First-principles data

Compound	Symmetry	Case	Functional	Remark	Surface electron affinity (EA) [eV]
RbMgMnCl<sub>6</sub> (100) surface	C2	slab thickness = 13.0 Å	PBEsol	-	5.9
CuSCN	P63mc	(10-10) surface, ending in CuSCN over CuSCN, from the bulk band edges	HSE06	-	2.3
ordered MgTe<sub>0.75</sub>S<sub>0.25</sub> (110) surface	Pmn2<sub>1</sub>	Te-terminated, with Mg and Te beneath, from the bulk band edges	HSE06	-	3.2
Si<sub>3</sub>Ge<sub>2</sub>Sn (100) surface	I-4m2	film thickness: 6.0 Å, termination: H	r²SCAN	-	3.4
Gd<sub>6</sub>MoO<sub>12</sub> (11-20) surface	R-3	Gd-terminated, with O beneath, from the bulk band edges	HSE06	-	1.2
Ca2O(SO4)	C2/m	(20-1) surface, ending in 2 O over S, from the bulk band edges	HSE06	-	0.5
Ti<sub>2</sub>SnO<sub>6</sub> (11-20) surface	P-31m	slab thickness = 10.0 Å	r2SCAN+D3(BJ)-ATM	-	5.1
NaGe<sub>3</sub>P<sub>3</sub> (011) surface	Pmc2<sub>1</sub>	Ge-terminated, with Na beneath, from the bulk band edges	r²SCAN	-	3.3
ErMoB4	Pbam	(010) surface, ending in B over B and Er, from the bulk band edges	r²SCAN	4f levels left out	4.2
tetragonal lanthanum vanadate (101) surface	-	La-terminated, with 2 O beneath, from the bulk band edges	r²SCAN	-	2.1
MnW2Se2S4	Pc	(100) surface, ending in S over W, S and Se, from the bulk band edges	r2SCAN+rVV10	-	4.5
Bi<sub>2</sub>O<sub>2</sub>(SO<sub>4</sub>)	C2/c	(110) slab, terminated by O (out of 5 O), with O (out of OS), S (out of OS), 4 O (out of 5 O) and Bi beneath, from the bulk band edges	HSE06	-	4.3
Ba2MgAs2	Cmc21	(010) surface, ending in Ba over As, from the bulk band edges	HSE06	-	1.7
NbVO<sub>5</sub> (101) surface	Pnma	O-terminated, with 2 O and V beneath, from the bulk band edges	HSE06	-	6.9
ordered AgGa<sub>0.5</sub>Al<sub>0.5</sub>O<sub>2</sub> (10-11) surface	P-3m1	terminated by half a layer of Ga, with O beneath, from the bulk band edges	HSE06	-	3.1
Sm3OsO7	Cmcm	(101) surface, ending in half a plane of O over O and O, from the bulk band edges	r²SCAN	4f levels left out	4.1
ordered SiSe<sub>0.5</sub>S<sub>1.5</sub> (20-1) surface	Cm	S-terminated, with S and 2 Si beneath, from the bulk band edges	r2SCAN+rVV10	-	3.6
Cd<sub>4</sub>OS<sub>3</sub> (110) surface	Pmn2<sub>1</sub>	CdO-terminated, with Cd beneath, from the bulk band edges	HSE06	-	4.6
ZrAuIn (110) surface	F-43m	ZrAuIn-terminated, with ZrAuIn beneath, from the bulk band edges	HSE06	-	4.0
GdO<sub>2</sub> (001) surface	C2/m	O-terminated, with Gd beneath, from the bulk band edges	r²SCAN	-	1.8
Li3AuS2	Ibam	(010) surface, ending in Li over S, from the bulk band edges	HSE06	-	1.7
lithium tetrabromogallate (010) surface	P2<sub>1</sub>/c	Li-terminated, with Br beneath, from the bulk band edges	HSE06	-	3.2
CdInPSe	R3m	(11-20) surface, 8.4 Å film	EV93	-	3.6
SrAgVO4	P21/m	(101) surface, ending in O over 3 O, from the bulk band edges	r²SCAN	-	3.3